Computed values

With PET-MAD, harmonic, at constant volume, on a structure that the potential relaxed and DFT didn't, we obtain for HfHgBi in P4/nmm a harmonic phonon heat capacity at 298 K calculated with a machine-learned potential of 73.8 J/(mol K).
Calculations on BaRu4Sn2 in I4/mcm (element: Sn) with PET-MAD, harmonic, at constant volume, on a structure that the potential relaxed and DFT didn't yield a harmonic phonon heat capacity at 298 K calculated with a machine-learned potential of 168.0 J/(mol K).
Calculations on AgLiF3 in Pca21, #29 with PET-OMat, harmonic, at constant volume, on a structure that the potential relaxed and DFT didn't yield a harmonic phonon heat capacity at 298 K calculated with a machine-learned potential of 110.0 J/(mol K).
Calculations on Al7ScMg5Si5N18 in P1, #1 with a learned potential, harmonic, at constant volume, on a structure that the potential relaxed and DFT didn't yield a harmonic phonon heat capacity at 298 K calculated with a machine-learned potential of 544 J/(mol K).
Calculations on RuBaSb3 in I4mm, #107 (element: Sb) with a learned potential, harmonic, at constant volume, on a structure that the potential relaxed and DFT didn't yield a harmonic phonon heat capacity at 298 K calculated with a machine-learned potential of 120.5 J/(mol K).
With a learned potential, harmonic, at constant volume, on a structure that the potential relaxed and DFT didn't, we obtain for Pd2ScSi2 in I4/mmm, #139 (element: Sc) a harmonic phonon heat capacity at 298 K calculated with a machine-learned potential of 112.5 J/(mol K).
Calculations on Au2CaGe2 in I4/mmm, #139 (element: Ca) with a learned potential, harmonic, at constant volume, on a structure that the potential relaxed and DFT didn't yield a harmonic phonon heat capacity at 298 K calculated with a machine-learned potential of 120.5 J/(mol K).
With a learned potential, harmonic, at constant volume, on a structure that the potential relaxed and DFT didn't, we obtain for NiIr2Be3 in Cmcm (element: Ni) a harmonic phonon heat capacity at 298 K calculated with a machine-learned potential of 120.6 J/(mol K).